First-principles data

| Crystal | Space group | System | Functional | Remark | Surface energy σ [J/m2] |
|---|---|---|---|---|---|
| (11-20) hexagonal ScInAl surface | P-6m2 | 13.9 Å film | DFT (PBEsol) | - | 1.01 |
| (201) tetragonal Ti2ReB2 surface | P4/mbm | - | r2SCAN meta-GGA | - | 3.39 |
| (110) monoclinic RbSm(CO3)2 surface | C2/c | O-terminated, with Rb beneath | r2SCAN meta-GGA | - | 0.51 |
| (111) monoclinic CdAl4O7 surface | C2/c | Cd-terminated, with Al beneath | r2SCAN meta-GGA | - | 1.38 |
| Sr6La2Al4O15 | Cmc21 | (021) surface | r2SCAN meta-GGA | - | 1.14 |
| (100) CsCl-type LiHg surface | Pm-3m | terminated by a half-occupied layer of Li, with Hg beneath | r2SCAN meta-GGA | - | 0.70 |
| (100) monoclinic NaCu5As2S8 surface | Pm | - | r2SCAN meta-GGA | - | 0.27 |
| (01-12) rhombohedral Ba3Al3P5 surface | R-3c | Al-terminated, with P and Ba beneath | r²SCAN+rVV10 | - | 0.65 |
| (101) tetragonal RbGa3 surface | I-4m2 | - | r²SCAN+rVV10 | may be polar | 0.59 |
| (001) tetragonal LuZrHgTl5 surface | P4/mmm | - | r2SCAN meta-GGA | - | 0.64 |
| CoIn | P6/mmm | (10-11) surface, 10.4 Å film | DFT (PBEsol) | - | 1.46 |
| HfTa3N6 | P21/m | (10-1) surface | r2SCAN meta-GGA | - | 1.47 |
| (100) tetragonal CaZn7Sn8As16 surface | I-4 | - | r2SCAN meta-GGA | - | 0.62 |
| (010) orthorhombic Ta2NbAsP2 surface | Amm2 | 14.9 Å film | DFT (PBEsol) | - | 2.86 |
| Ti2NbZn | I4/mmm | (100) surface | r2SCAN meta-GGA | - | 1.98 |
| (100) orthorhombic Ba2InSbSe5 surface | Cmc21 | Ba2InSbSe5-terminated, with Ba2InSbSe5 beneath | r²SCAN+rVV10 | - | 0.66 |